Simulation summary

| formula | symmetry | theory | result |
|---|---|---|---|
| Sr2MgAsP | Cmc2_1 | r²SCAN+rVV10 | electron effective mass along the a axis 0.19 m_e; electron effective mass along [001] 0.75 m_e; electron effective mass m_e* along the b direction 0.89 m_e |
| RbAuO | I4/mmm | r²SCAN | conduction-band effective mass parallel to the ab plane 0.32 m_e; electron effective mass along [001] 6.0 m_e |
| SrP6N12H4 | Fmm2 | r²SCAN | electron effective mass along [001] 0.79 m_e; electron effective mass m_e* along the b direction 0.82 m_e; electron effective mass along the a axis 1.1 m_e |
| C14H16N2O | P-1 | r²SCAN+rVV10 | electron effective mass m_e* (14° off the b-axis) 5.3 m_e; electron effective mass at 19° from the normal to the bc plane 15 m_e; effective electron mass at 14° to the ab-plane normal 47 m_e |
| Ba2Cu4USe6 | P2_1/c | r²SCAN | electron effective mass m_e* along the b direction 2.6 m_e; electron effective mass at 6° from the normal to the bc plane 3.3 m_e; electron effective mass along a direction 6° from [001] 5.6 m_e |
| Cs2AgMg2F7 | I4/mmm | r²SCAN | conduction-band effective mass parallel to the ab plane 0.66 m_e; electron effective mass along [001] 1.3 m_e |
| AgScTe2 | P-42_1m | r²SCAN+rVV10 | conduction-band effective mass parallel to the ab plane 2.3 m_e; electron effective mass along [001] 0.49 m_e |
| Rb2PdSe16 | P-4b2 | r²SCAN+rVV10 | conduction-band effective mass parallel to the ab plane 0.61 m_e; electron effective mass along [001] 1.0 m_e |
| C10H8O4 | C2/c | r²SCAN+rVV10 | electron effective mass at 2° from [10−1] 0.87 m_e; electron effective mass at 15° from [101] 2.2 m_e; electron effective mass m_e* along the b direction 13 m_e |
| CsBaCr3F12 | C2/c | r²SCAN+U | electron effective mass m_e* along the b direction 13 m_e; electron effective mass along the a axis 14 m_e |
| Ag2In2SeS3 | C2 | r²SCAN+rVV10 | electron effective mass at 16° from the normal to the bc plane 0.12 m_e; electron effective mass m_e* along the b direction 0.13 m_e; electron effective mass along a direction 16° from [001] 0.14 m_e |
| KLiThSe3 | Cmcm | r²SCAN+rVV10 | electron effective mass along the a axis 0.56 m_e; electron effective mass m_e* along the b direction 0.88 m_e; electron effective mass along [001] 1.8 m_e |
| PuO2(O2)·4H2O | C2/c | r²SCAN+rVV10 | electron effective mass along [001] 4.4 m_e |
| CsTlSc2Br8 | R-3 | r²SCAN+rVV10 | conduction-band effective mass parallel to the ab plane 8.0 m_e; electron effective mass along [001] 13 m_e |
| SrLaGaS4 | P2_1/m | r²SCAN+rVV10 | electron effective mass at 10° from [10−1] 0.52 m_e; electron effective mass m_e* along the b direction 0.65 m_e; electron effective mass at 22° from the normal to the bc plane 0.73 m_e |
| NaSr3Be3(BO3)3F4 | R3m | r²SCAN | conduction-band effective mass parallel to the ab plane 0.57 m_e; electron effective mass along [001] 0.49 m_e |
| Li2YAtO6 | R-3 | r²SCAN | conduction-band effective mass parallel to the ab plane 1.5 m_e; electron effective mass along [001] 0.93 m_e |
| Sr2PbSnSe4 | P2/m | r²SCAN+rVV10 | electron effective mass m_e* along the b direction 0.20 m_e; electron effective mass along the a axis 0.20 m_e; m_e* (⊥ ab) 0.72 m_e |
| BaMg3(P2O7)2 | P2_1/c | r²SCAN | electron effective mass at 19° from [101] 0.53 m_e; electron mass transverse to that direction 0.50 m_e |
| Rb3CmV2O8 | P-3m1 | r²SCAN | conduction-band effective mass parallel to the ab plane 1.6 m_e; electron effective mass along [001] 3.5 m_e |
| CsUH2Cl8 | P-1 | r²SCAN+rVV10 | electron effective mass at 6° from [110] 6.3 m_e; electron effective mass along a direction 4° from [001] 16 m_e; electron effective mass at 19° from [1−10] 48 m_e |
| La2MgTiO6 | C2/m | r²SCAN | electron effective mass m_e* along the b direction 1.5 m_e; electron effective mass along a direction 14° from [001] 2.3 m_e; electron effective mass at 14° from the normal to the bc plane 7.8 m_e |
| CaY2IrO6 | P2_1/c | r²SCAN | electron effective mass m_e* along the b direction 7.0 m_e; electron effective mass along the a axis 8.6 m_e |
| BaLaMnO4 | Pnma | r²SCAN+U | electron effective mass m_e* along the b direction 7.4 m_e; electron effective mass along [001] 24 m_e |